DFT results

DFT-r2SCAN run on intermetallic Ni2NbAl (P63/mmc, No. 194) finished: imaginary dielectric function ε_2 (interband only) at 0.5 eV = 18, imaginary dielectric function ε_2 (interband only) at 0.75 eV = 25, imaginary dielectric function ε_2 (interband only) at 1 eV = 31, imaginary dielectric function ε_2 (interband only) at 1.25 eV = 19, imaginary dielectric function ε_2 (interband only) at 1.5 eV = 14, imaginary dielectric function ε_2 (interband only) at 2 eV = 36